| crystal | symmetry | case | theory | result |
|---|---|---|---|---|
| Cs5 I1 O6 | C2/m, No. 12 | - | r²SCAN shifted to the HSE06 gap | onset of direct absorption at 1 per μm 3.97 eV; calculated onset above band gap 0.87 eV; onset of direct absorption at 10 per μm 4.89 eV; direct absorption at 589 nm 0.00 per μm; efficiency of an ideal solar cell 0.5 μm thick by direct absorption 0.3 % |
| Mn3Pa2O8 | C2/m | - | r²SCAN+U | electron mass (along b) 2.0 m_e; electron mass (along c) 2.5 m_e; electron mass (normal to the bc plane) 44 m_e |
| Al5 Cu1 Ir1 Nb1 | P3m1, No. 156 | - | r²SCAN | density 6.466 g/cm³; mean distance to the nearest neighbour 2.518 Å; lattice constant a 4.142 Å; lattice constant c 8.359 Å; mean distance from the Nb site to its 14 nearest neighbours 2.957 Å |
| Ge1 Mg1 Sr1 | P4/nmm, No. 129 | - | r²SCAN | volume 26.2 Å³/atom |
| (100)-oriented Mg6 Mn1 O8 surface | Fm-3m, No. 225 | top layer Mg2MnO4, then O, from the bulk band edges | r²SCAN+U | surface ionization energy 6.20 eV |
| Li1 Mg2 S4 Sc1 | P2/m, No. 10 | - | r²SCAN shifted to the HSE06 gap | refractive index at 589 nm (at 41° from c) 2.44; refractive index at 589 nm (along b) 2.49; refractive index at 589 nm (at 22° from a) 2.56 |
| F9 Rb1 Zn3 | P6/mmm, No. 191 | - | r²SCAN | field gradient Vzz (Rb) 2.91 ×10²¹ V/m²; field gradient's asymmetry (Rb) 0.00; quadrupole coupling size (Rb) 9.39 MHz; highest NQR line (Rb) 4.70 MHz; field gradient Vzz (Zn) 1.55 ×10²¹ V/m²; field gradient's asymmetry (Zn) 0.20 |
| ordered Mg0.75Cd1.25Si | P-43m, No. 215 | - | DFT-LDA | density of states within about 0.4 eV of the Fermi level 0.158 states/eV per atom; energy of mixing from Mg2Si and Cd2Si in the Fm-3m structure -30.82 meV/atom |